Computed values

compound  symmetry  system  method  remark  result
Hf-Ta-Pt compound HfTaPt4  Cmmm  -  DFT-HSE06  -  volume 16.6 Å³ per atom
ZnAlPS  R3m  -  DFT-HSE06  -  bulk modulus in HSE06 81.4 GPa; shear modulus in HSE06 43 GPa; Young's modulus in HSE06 109 GPa
Sr-Au-Zn compound Sr2Au2Zn3  C2/m  -  DFT-r2SCAN  -  plasma frequency 4.62 eV; rms Fermi velocity 6.24 ×10⁵ m/s; resistivity times mean free path 15.9 ×10⁻¹⁶ Ω m²; lowest plasma frequency 3.54 eV; highest plasma frequency 5.37 eV; resistivity times mean free path along best axis 12.7 ×10⁻¹⁶ Ω m²
CsCl-type MnNi (211)  -  -  DFT-r2SCAN  -  work function 4.23 eV
nickel platinum selenide (Ni2PtSe4)  Fd-3m  -  DFT-r2SCAN  -  colour CIELAB (L*) 79; colour CIELAB (a*) 5; colour CIELAB (b*) 7; colour CIELAB (C*) 9
Nb-Cr-W compound NbCr2W2  Cm  -  DFT-PBEsol  -  density of states within about 0.4 eV of the Fermi level 0.580 states/eV per atom; energy of mixing from Cr3W2 and Nb3W2 in the C2/m structure 22.39 meV/atom
LaB3N  I4/mmm  -  DFT-r2SCAN  -  density 5.16 g/cm³; energy above competing phases 81 meV/atom; cohesive energy 6.37 eV/atom; states at Fermi level 0.10 per eV per atom
Ac(CN2)Br  P21/m  -  DFT-r2SCAN  -  mean Bader charge (Ac) 2.27 e; mean Bader charge (C) 1.74 e; mean Bader charge (N) -1.64 e; mean Bader charge (Br) -0.74 e
lead tin telluride (Pb3SnTe4)  P4/mmm  n-type conduction  r2SCAN + spin-orbit coupling  The undoped crystal's own electrons and holes change the coefficient by 10 μV/K or more up to 10¹⁹ per cm³ at 300 K, up to 10¹⁹ at 600 K and up to 10²⁰ at 900 K, and the second set's often at heavier doping and lower temperature too. Those values hang on the gap, and on giving electrons and holes the same relaxation time. r2SCAN usually makes a gap too narrow. HSE06 gives these bands a gap of 0.06 eV  Seebeck coefficient at 900 K (doping 1e+18 per cm³) -15 μV/K; Seebeck coefficient at 900 K (doping 1e+19 per cm³) -45 μV/K; Seebeck coefficient at 900 K (doping 1e+20 per cm³) -136 μV/K
strontium magnesium bismuth antimonide (Sr2MgBiSb)  Cmc21  -  r2SCAN+rVV10  -  mean Bader basin volume (Sr) 22.0 Å³; mean Bader basin volume (Mg) 8.5 Å³; mean Bader basin volume (Bi) 64.1 Å³; mean Bader basin volume (Sb) 54.9 Å³
bismuth magnesium oxide (BiMgO3)  P21/c  -  r2SCAN + spin-orbit coupling  -  undoped carriers of each sign (900 K) 3e+16 per cm³
CsRbKAuPb3Sn  Pc  -  DFT-r2SCAN  -  bulk modulus 15 GPa
zirconium titanium aluminum antimonide (Zr6Ti4Al3Sb3)  P-62m  -  DFT-r2SCAN  metallic, and in good metals electrons carry most of the heat  bulk over shear modulus 1.75; longitudinal sound speed 5.78 km/s; transverse sound speed 3.29 km/s; mean sound speed 3.66 km/s; Debye temperature 402 K; minimum lattice thermal conductivity 0.94 W/(m K)
scandium gallium germanide (Sc2GaGe)  Amm2  (111) surface, top layer Ga, then Sc and, on the other side, top layer Ge, then Sc  DFT-r2SCAN  -  mean surface energy 1.21 J/m²; mean tensile surface stress averaged over directions 1.2 N/m
potassium palladium chloride (K2PdCl4)  P4/mmm  -  r2SCAN+rVV10  -  electron mass (in the ab plane) 0.74 m_e; electron mass (along c) 8.1 m_e
Cu2AlBSe4  I-4  -  r2SCAN with HSE06 band edges  -  p type limit above valence band -0.42 eV; n type limit below conduction band 1.89 eV